Computed values

C12H11NO6 [P-1]
functional: r2SCAN+rVV10 shifted to the HSE06 gap
computed absorption onset relative to the band gap: 0.00 eV
direct-transition absorption onset at α = 10 × 10⁴ cm⁻¹: 3.17 eV
α at 589 nm (direct transitions only): 0.00 per μm
theoretical maximum power conversion efficiency of a 0.5 μm thick solar cell from direct absorption: 3.1 %

Cs₂Li₂CeSe₄ [C2/m, monoclinic]
functional: r2SCAN+rVV10 shifted to the HSE06 gap
computed absorption onset relative to the band gap: 0.46 eV
direct-transition absorption onset at α = 10 × 10⁴ cm⁻¹: 2.59 eV
α at 589 nm (direct transitions only): 0.26 per μm
theoretical maximum power conversion efficiency of a 0.5 μm thick solar cell from direct absorption: 14.8 %

K₂NbI₄Br₂ [C2/m, monoclinic]
functional: r2SCAN+rVV10 shifted to the HSE06 gap
computed absorption onset relative to the band gap: 0.09 eV
direct-transition absorption onset at α = 10 × 10⁴ cm⁻¹: 2.55 eV
α at 589 nm (direct transitions only): 0.75 per μm
theoretical maximum power conversion efficiency of a 0.5 μm thick solar cell from direct absorption: 18.3 %

KTl2TiCl6 [P-1]
functional: r2SCAN+U+rVV10 shifted to the HSE06 gap
computed absorption onset relative to the band gap: 1.63 eV
direct-transition absorption onset at α = 10 × 10⁴ cm⁻¹: 4.42 eV
α at 589 nm (direct transitions only): 0.00 per μm
theoretical maximum power conversion efficiency of a 0.5 μm thick solar cell from direct absorption: 1.2 %

YScS₃ [Pnma, orthorhombic]
functional: r2SCAN shifted to the HSE06 gap
computed absorption onset relative to the band gap: 1.18 eV
direct-transition absorption onset at α = 10 × 10⁴ cm⁻¹: 3.00 eV
α at 589 nm (direct transitions only): 0.68 per μm
theoretical maximum power conversion efficiency of a 0.5 μm thick solar cell from direct absorption: 11.1 %

Rb₂Pb₂USe₆ [C2/m, monoclinic]
functional: r2SCAN+rVV10 shifted to the HSE06 gap
computed absorption onset relative to the band gap: 0.52 eV
direct-transition absorption onset at α = 10 × 10⁴ cm⁻¹: 2.38 eV
α at 589 nm (direct transitions only): 0.18 per μm
theoretical maximum power conversion efficiency of a 0.5 μm thick solar cell from direct absorption: 14.1 %

Rb₄PtP₂ [R3̄m, rhombohedral]
functional: r2SCAN+rVV10 shifted to the HSE06 gap
computed absorption onset relative to the band gap: 0.08 eV
direct-transition absorption onset at α = 10 × 10⁴ cm⁻¹: 1.41 eV
theoretical maximum power conversion efficiency of a 0.5 μm thick solar cell from direct absorption: 25.8 %

Sr2RhSnO6 [P21/c]
functional: r2SCAN shifted to the HSE06 gap
computed absorption onset relative to the band gap: 0.17 eV
direct-transition absorption onset at α = 10 × 10⁴ cm⁻¹: 1.73 eV
theoretical maximum power conversion efficiency of a 0.5 μm thick solar cell from direct absorption: 23.8 %

Ti2VSe4 [C2/m]
functional: r2SCAN shifted to the HSE06 gap
computed absorption onset relative to the band gap: 0.22 eV
direct-transition absorption onset at α = 10 × 10⁴ cm⁻¹: 1.19 eV
α at 589 nm (direct transitions only): 44 per μm
theoretical maximum power conversion efficiency of a 0.5 μm thick solar cell from direct absorption: 25.0 %

SrZr₄N₆ [Cmcm, orthorhombic]
functional: r2SCAN shifted to the HSE06 gap
computed absorption onset relative to the band gap: 0.13 eV
direct-transition absorption onset at α = 10 × 10⁴ cm⁻¹: 2.38 eV
α at 589 nm (direct transitions only): 4.0 per μm
theoretical maximum power conversion efficiency of a 0.5 μm thick solar cell from direct absorption: 28.3 %

MgZn₂Ti₃O₈ [C2/m, monoclinic]
functional: r2SCAN+U shifted to the HSE06 gap
computed absorption onset relative to the band gap: 0.20 eV
direct-transition absorption onset at α = 10 × 10⁴ cm⁻¹: 1.83 eV
α at 589 nm (direct transitions only): 39 per μm
theoretical maximum power conversion efficiency of a 0.5 μm thick solar cell from direct absorption: 23.4 %

Rb2U3OsO12 [C2/m]
functional: r2SCAN shifted to the HSE06 gap
computed absorption onset relative to the band gap: 0.03 eV
direct-transition absorption onset at α = 10 × 10⁴ cm⁻¹: 3.18 eV
α at 589 nm (direct transitions only): 0.00 per μm
theoretical maximum power conversion efficiency of a 0.5 μm thick solar cell from direct absorption: 9.3 %

Cs₂KAlBi₂ [Ibam, orthorhombic]
functional: r2SCAN shifted to the HSE06 gap + SOC
computed absorption onset relative to the band gap: 0.20 eV
direct-transition absorption onset at α = 10 × 10⁴ cm⁻¹: 1.62 eV
α at 589 nm (direct transitions only): 22 per μm
theoretical maximum power conversion efficiency of a 0.5 μm thick solar cell from direct absorption: 19.6 %

Ge₂P₂Se₆ [Pc, monoclinic]
functional: r2SCAN+rVV10 shifted to the HSE06 gap
computed absorption onset relative to the band gap: 0.19 eV
direct-transition absorption onset at α = 10 × 10⁴ cm⁻¹: 2.76 eV
α at 589 nm (direct transitions only): 0.00 per μm
theoretical maximum power conversion efficiency of a 0.5 μm thick solar cell from direct absorption: 13.7 %

K₂AuTlO [P2₁/m, monoclinic]
functional: r2SCAN+rVV10 shifted to the HSE06 gap
computed absorption onset relative to the band gap: 0.65 eV
direct-transition absorption onset at α = 10 × 10⁴ cm⁻¹: 1.32 eV
α at 589 nm (direct transitions only): 34 per μm
theoretical maximum power conversion efficiency of a 0.5 μm thick solar cell from direct absorption: 5.3 %

Tl₃DyBi₂Se₆ [C2/m, monoclinic]
functional: r2SCAN+rVV10 shifted to the HSE06 gap
remark: 4f levels left out
computed absorption onset relative to the band gap: 0.67 eV
direct-transition absorption onset at α = 10 × 10⁴ cm⁻¹: 2.22 eV
α at 589 nm (direct transitions only): 7.6 per μm
theoretical maximum power conversion efficiency of a 0.5 μm thick solar cell from direct absorption: 14.7 %